Nb2CN in Fd-3m by PET-OMat-S (machine-learned potential) => volume of the conventional unit cell 724.8 Å³, number of formula units Z 16
wurtzite BeSe in P63mc by PET-MAD-S 1.6 (machine-learned potential) => volume of the conventional unit cell (4 atoms) 69.03 Å³, volume per atom 17.26 Å³
Sc2O3 in P63/mmc by BLYP => volume of the conventional unit cell (Z = 2) 128.6 Å³, volume per atom 12.86 Å³
Al2PAs in R3m, rhombohedral by r²SCAN => volume of the conventional unit cell (hexagonal axes) 259.7 Å³, number of formula units Z 3
CaTi2SnO6 in Fm-3m by MACE-MPA-0 (machine-learned potential) => volume of the conventional unit cell (Z = 4) 482.1 Å³
Zr18H in R-3m, rhombohedral by r²SCAN => volume of the conventional unit cell (hexagonal axes, 57 atoms) 1273 Å³, volume per atom 22.34 Å³
W3P in Pm-3n by optB88-vdW => volume of the conventional unit cell (Z = 2) 119.5 Å³
Zr2AlC MAX phase in P63/mmc, hexagonal by GGA-PBEsol => volume of the conventional unit cell (Z = 2) 136.0 Å³
AlB3N2P2 in Cm, monoclinic by r²SCAN => volume of the conventional unit cell 161.4 Å³, number of formula units Z 2
CaAl2As2 in R-3m, rhombohedral by r²SCAN => volume of the conventional unit cell (hexagonal axes, Z = 3) 349.1 Å³
CaHAs in Pnma by r²SCAN => volume of the conventional unit cell (Z = 4) 229.2 Å³
Pt4CoNiCu8 in P2/m, monoclinic by EAM (force field) => volume of the conventional unit cell (Z = 1) 171.8 Å³, volume per atom 12.27 Å³
VMo3Te2S6 in Pm, monoclinic by r2SCAN+D3(BJ) => volume of the conventional unit cell 238.4 Å³, number of atoms in the cell 12, volume per atom 19.87 Å³
CaMg5Se6 in C2/m, monoclinic by r²SCAN => volume of the conventional unit cell (Z = 2) 514.4 Å³
NaInTe2 in I4/mcm by BEEF-vdW => volume of the conventional unit cell (Z = 4) 524.6 Å³
Mg4Cd2TeSe5 in P1, triclinic by GGA-PBEsol => volume of the conventional unit cell (Z = 1) 334.1 Å³
Hg2TeS in P4/mmm, tetragonal by GGA-PBE (remark: doubtful) => volume of the conventional unit cell 97.63 Å³, number of formula units Z 1
RbNaPtC2 in P3m1 by AM05 => volume of the conventional unit cell 116.9 Å³, number of formula units Z 1
PbFCl-type CaFCl by GGA-PBEsol => volume of the conventional unit cell (Z = 2) 100.4 Å³
Mo4Se7Te in Cm, monoclinic by GGA-PBEsol => volume of the conventional unit cell (24 atoms) 524.2 Å³
Be3CuS4 in P-43m, cubic by MACE-MPA-0 (machine-learned potential) => volume of the conventional unit cell 124.3 Å³, number of formula units Z 1
Ca7ZnF16 in Fm-3m, cubic by PBE0 => volume of the conventional unit cell 1265 Å³, number of formula units Z 4
MgZnGeO4 in Imma, orthorhombic by WC => volume of the conventional unit cell 294.1 Å³, number of formula units Z 4
Zn9Li in P4/mmm by r²SCAN => volume of the conventional unit cell (10 atoms) 143.9 Å³
TaCrAlC in P-3m1, trigonal by GGA-PBEsol => volume of the conventional unit cell (Z = 2) 100.5 Å³
BaSrPdPtH8 in Cm, monoclinic by optB88-vdW => volume of the conventional unit cell 322.4 Å³, number of formula units Z 2
Th3SbN3F3 in R3m by r2SCAN+rVV10 => volume of the conventional unit cell (hexagonal axes) 1094 Å³, number of atoms in the cell 60
cubic BAs in F-43m, cubic by r²SCAN => volume of the conventional unit cell (Z = 4) 109.6 Å³, volume per atom 13.70 Å³
MgPdCl6 in R3, rhombohedral by r2SCAN+rVV10 => volume of the conventional unit cell (hexagonal axes) 553.9 Å³, number of formula units Z 3, volume per atom 23.08 Å³
Cs6MnSb3 in P21/m, monoclinic by GGA-PBE => volume of the conventional unit cell 935.0 Å³, number of formula units Z 2
Fe3CoPt4 in C2/m, monoclinic by EAM (force field) => volume of the conventional unit cell 205.4 Å³, number of atoms in the cell 16
CoFeF6 in P-1 by r2SCAN+U => volume of the conventional unit cell (Z = 2) 202.7 Å³